| Compound | Space group | Case | Theory | Remark | Result |
|---|---|---|---|---|---|
| AlVGe | Fdd2 | - | DFT (r2SCAN) | - | V–Ge nearest-neighbor distance 2.57 Å; V–Al nearest-neighbor distance 2.58 Å |
| largely disordered Ir₃Tl/a-ZrO₂ interface | - | - | r²SCAN with HSE06 band edges | a learned potential made the glass; doubtful | hole Schottky barrier 3.208 eV |
| FeCaO₂Cl | C2/m | - | r²SCAN+U | - | bulk modulus B_0 73 GPa |
| PdNi₁₄Fe | Amm2 | - | DFT (r2SCAN) | - | ⟨q_Bader⟩(Fe) 0.56 e; ⟨q_Bader⟩(Ni) -0.01 e; ⟨q_Bader⟩(Pd) -0.48 e |
| Li2MnSiO4 | Pmn21 | - | r²SCAN+U | - | formation energy -2.63 eV/atom |
| MgCdZnS3 | R3m | - | DFT (r2SCAN) | - | calculated E_g (direct) 2.288 eV |
| PtₓTi₁₋ₓSe₂ (x = 0.857) | P3̄m1 | random mixed crystal | hybrid DFT (HSE06) | - | calculated E_gap 0.53 eV |
| MgHfNiIr | F-43m | - | DFT (r2SCAN) | - | bulk modulus B_0 167 GPa |
| AlLa₃O | Pm3̄m | - | DFT (PBEsol) | - | formation energy -1.37 eV/atom |
| VRu₂O₆ | P4₂/mnm | keeping the Ta₂VO₆ lattice | DFT (r2SCAN) | - | bulk modulus B_0 119 GPa |
| AlYGe | Cmcm | - | DFT (r2SCAN) | - | reflectivity (450 nm) 53 %; reflectivity (550 nm) 51 %; reflectivity (633 nm) 54 %; reflectivity (650 nm) 54 % |
| GeSi5C5Sn | Pm | Bi substituting for Sn, 1 in 4 | AM05 | - | average DOS within approximately ±0.4 eV of the Fermi level 0.117 states/eV per atom |
| B4 zinc(II) oxide | - | (Cl_{O} + Cl_{O}) complex | PBE0 | - | E_b (positive = bound) for Cl_{O}¹⁺ + Cl_{O}¹⁺ → (Cl_{O}–Cl_{O})²⁺ -0.49 eV |
| Ag₂TlCsF₆ | R3 | - | DFT (r2SCAN) | - | splitting of the top two valence bands 0.00 eV |
| Zn₈PdTi₂ | C2/m | - | DFT (r2SCAN) | - | mean Bader basin volume V_Bader of Ti 12.0 Å3; mean Bader basin volume V_Bader of Pd 17.8 Å3; mean Bader basin volume V_Bader of Zn 14.7 Å3 |
| Al₂CuNSe₂ | I4̄m2 | - | MS-B86bl | - | V/N 17.3 Å3/atom |
| ScGaMgSe₂STe | P1 | keeping the MgGaAlSe₂STe lattice | hybrid DFT (HSE06) | - | calculated E_gap 2.34 eV |
| ordered K₀.₅Na₀.₅AsO₃ | C2/c | - | DFT (r2SCAN) | - | 2p-projected electron count per O site in the occupied bands 5.0; occupied O 2p band center relative to the valence band maximum -2.14 eV |
| Nb₂Ta₃B₆ | Cmmm | - | DFT (r2SCAN) | - | V/N 10.7 Å3/atom |
| CdZn7Se8 | F-43m | - | DFT (r2SCAN) | - | Zn–Se nearest-neighbor distance 2.45 Å; Cd–Se nearest-neighbor distance 2.60 Å |
| ordered InSe₀.₂₅S₀.₇₅ | P6₃/mmc | - | r²SCAN+rVV10 | - | net spin moment 0.00 μB/atom |
| ZrP₂S₆ | P4₂/m | at a temperature of 600 K | DFT (r2SCAN) | - | a-axis lattice thermal conductivity 1.0 W/m·K; lattice thermal conductivity along the b axis 1.0 W/m·K; phonon thermal conductivity parallel to c 1.0 W/m·K |
| Al₂Pd | Fm3̄m | Pb_{Pd} defect, 1 out of 16 | DFT (r2SCAN) | - | energy of substitution 2.61 eV |
| SnHgCu₂Se₂S₂ | C2 | - | r²SCAN + SOC | The undoped crystal's own electrons and holes change the coefficient by 10 μV/K or more up to 10¹⁹ per cm³ at 300 K, up to 10²⁰ at 600 K and up to 10²⁰ at 900 K, and the second set's often at heavier doping and lower temperature too. Those values, of which some even have their sign reversed, hang on the gap, and on giving electrons and holes the same relaxation time. r2SCAN can close a real gap. HSE06 gives these bands a gap of 0.49 eV | intrinsic Seebeck coefficient along the least conductive principal axis at 300 K -63 μV K⁻¹; intrinsic Seebeck coefficient along the least conductive principal axis at 600 K -45 μV K⁻¹; intrinsic Seebeck coefficient along the least conductive principal axis at 900 K -49 μV K⁻¹ |